orthorhombic Mo3W3Ge2Si10 (Cmmm, No. 65) by r2SCAN meta-GGA → energy relative to competing phases 27 meV per atom, electronic DOS g(EF) 0.07 per eV per atom
Ca2Al3Zr14N19 (P3m1) by r2SCAN meta-GGA → energy relative to competing phases 26 meV per atom, E_coh 6.72 eV per atom, electronic DOS g(EF) 0.11 per eV per atom
GaRuO3 (P2/c) by r2SCAN meta-GGA → energy relative to competing phases 116 meV per atom
orthorhombic VTa2N5 (Cmc21, No. 36) by r2SCAN meta-GGA → energy relative to competing phases 112 meV per atom
NaGe3SbTe5 (R3m) by r2SCAN+rVV10 (remark: with spin-orbit coupling) → energy relative to competing phases 34 meV per atom
rock-salt TiC (Fm-3m) by r2SCAN meta-GGA → energy relative to competing phases -48 meV per atom, electronic DOS g(EF) 0.12 per eV per atom